Simulation summary

| Crystal | Symmetry | System | Method | Remark | Result |
|---|---|---|---|---|---|
| Al7AsSb6 | R3m | - | DFT-r2SCAN | - | lowest optical phonon frequency at Γ (imaginary shown as negative) 32.07 cm⁻¹; directionally averaged lattice thermal conductivity κ_L at room temperature 36.85 W m-1 K-1; lattice thermal conductivity perpendicular to the c axis at room temperature 39.80 W m-1 K-1; lattice contribution to the c-axis thermal conductivity at room temperature 30.94 W m-1 K-1; directionally averaged lattice thermal conductivity at room temperature without isotope scattering 38.00 W m-1 K-1 |
| NdIrIn2 | Cmcm | - | DFT-r2SCAN | - | TCR at room temperature 0.34 % per K; 77 K resistivity 8.5 μΩ-cm; ρ_wire (8 nm, 300 K, best of three axes) 49 μΩ-cm; current-weighted electron mean free path at room temperature 4.3 nm; Drude momentum relaxation time at room temperature 7.6 fs; electronic thermal conductivity from the Wiedemann–Franz law at room temperature 18 W m-1 K-1 |
| MnP2V3 | #107 | - | DFT-PBEsol | - | E_f -0.70 eV atom⁻¹ |
| Bi5Ru3 | #64 | - | r2SCAN+rVV10 | - | volume 25.9 A^3/atom |
| γ-boron | - | B vacancy (V_B), Wyckoff position 4g (0.33, 0.98, 0) | r2SCAN with HSE06 band edges | - | no. of unpaired e⁻ (charge +1) 0.00; no. of unpaired e⁻ (charge 0) 1; no. of unpaired e⁻ (charge -1) 0.00 |
| IrPtRh2 | #119 | - | SevenNet-0 (machine-learned potential) | - | G_H 62.33 GPa; E_VRH 173.0 GPa; C11 299.0 GPa; C12 238.4 GPa; C13 233.8 GPa; C33 305.6 GPa |
| Pt5TaTi6 | #10 | - | DFT-r2SCAN | - | N(E_F) 0.63 per eV per atom |
| barium hexachloroplatinate | #15 | substitutional F impurity at the Cl site (F_Cl), Wyckoff site 8f, x = 0.2, y = 0.49, z = 0.5, chemical potentials fixed by the decomposition phases | r2SCAN+rVV10 with HSE06 band edges | further charges may be stable | defect formation energy ΔH_D,q (q = 0, E_F = E_V) 0.67 eV |